Simulation summary

Compound; Symmetry; Functional; Result
Sn2CeLi; No. 63; r2SCAN; "energy above hull 6 meV/atom; cohesive energy 3.65 eV/atom; states at Fermi level 0.38 per eV per atom; unenhanced Sommerfeld coefficient 3.60 mJ/(mol K²); density 6.44 g/cm³; formation energy with spin-orbit coupling -0.637 eV/atom"
Ga5IrCo4; No. 123; r2SCAN; "energy above hull 26 meV/atom; cohesive energy 4.26 eV/atom; states at Fermi level 0.28 per eV per atom; unenhanced Sommerfeld coefficient 6.5 mJ/(mol K²); density 10.64 g/cm³; formation energy with spin-orbit coupling -0.232 eV/atom"
AlKCs2H6; No. 225; PBEsol; "lowest optical phonon at the zone centre (negative if imaginary) 67.42 cm⁻¹; mean electronic relative permittivity 3.653; mean linear thermal expansion coefficient at 300 K 26.38 10⁻⁶/K; mean Grüneisen parameter at 300 K 1.292; heat capacity at constant pressure at 300 K 151.5 J/(mol K); entropy at 298.15 K 201.8 J/(mol K)"
CdHPO3; R-3; r2SCAN; "isochoric heat capacity (50 K) 21.6 J/(mol K); isochoric heat capacity (100 K) 47.4 J/(mol K); isochoric heat capacity (200 K) 75.6 J/(mol K); isochoric heat capacity (298 K) 92.4 J/(mol K); isochoric heat capacity (600 K) 121.8 J/(mol K); isochoric heat capacity (1000 K) 136.2 J/(mol K)"
lithium hexafluorogermanate (Li2GeF6); No. 136; r2SCAN; "vibrational entropy (50 K) 9.0 J/(mol K); vibrational entropy (100 K) 37.8 J/(mol K); vibrational entropy (200 K) 110.7 J/(mol K); vibrational entropy (298 K) 174.6 J/(mol K); vibrational entropy (600 K) 312.3 J/(mol K); vibrational entropy (1000 K) 423.0 J/(mol K)"
CoBa3Sb2O9; No. 164; r2SCAN+U; "isochoric heat capacity (50 K) 58 J/(mol K); isochoric heat capacity (100 K) 154 J/(mol K); isochoric heat capacity (200 K) 261 J/(mol K); isochoric heat capacity (298 K) 309 J/(mol K); isochoric heat capacity (600 K) 354 J/(mol K); isochoric heat capacity (1000 K) 366 J/(mol K)"
Fe2As; P4/nmm; r2SCAN; "isochoric heat capacity (50 K) 19.2 J/(mol K); isochoric heat capacity (100 K) 46.2 J/(mol K); isochoric heat capacity (200 K) 65.1 J/(mol K); isochoric heat capacity (298 K) 70.2 J/(mol K); isochoric heat capacity (600 K) 73.5 J/(mol K); isochoric heat capacity (1000 K) 74.4 J/(mol K)"
Pt2KS3; No. 166; r2SCAN; "isochoric heat capacity (50 K) 42.6 J/(mol K); isochoric heat capacity (100 K) 79.8 J/(mol K); isochoric heat capacity (200 K) 120.6 J/(mol K); isochoric heat capacity (298 K) 135.0 J/(mol K); isochoric heat capacity (600 K) 145.8 J/(mol K); isochoric heat capacity (1000 K) 148.2 J/(mol K)"
C2H6AlBr3Te; Pbcm; r2SCAN+rVV10; "vibrational entropy (50 K) 65 J/(mol K); vibrational entropy (100 K) 136 J/(mol K); vibrational entropy (200 K) 235 J/(mol K); vibrational entropy (298 K) 306 J/(mol K); vibrational entropy (600 K) 451 J/(mol K); vibrational entropy (1000 K) 578 J/(mol K)"
Cs2H2P2O7; C2/c; r2SCAN; "vibrational entropy (50 K) 55 J/(mol K); vibrational entropy (100 K) 120 J/(mol K); vibrational entropy (200 K) 214 J/(mol K); vibrational entropy (298 K) 286 J/(mol K); vibrational entropy (600 K) 447 J/(mol K); vibrational entropy (1000 K) 589 J/(mol K)"
sillenite AlBi12O20; -; r2SCAN; "energy above hull 31 meV/atom; cohesive energy 4.06 eV/atom; states at Fermi level 0.38 per eV per atom; unenhanced Sommerfeld coefficient 29.7 mJ/(mol K²); density 9.19 g/cm³; formation energy with spin-orbit coupling -1.238 eV/atom"
Zr2Y2N3; No. 12; r2SCAN; "isochoric heat capacity (50 K) 18.9 J/(mol K); isochoric heat capacity (100 K) 64.4 J/(mol K); isochoric heat capacity (200 K) 121.1 J/(mol K); isochoric heat capacity (298 K) 145.6 J/(mol K); isochoric heat capacity (600 K) 166.6 J/(mol K); isochoric heat capacity (1000 K) 171.5 J/(mol K)"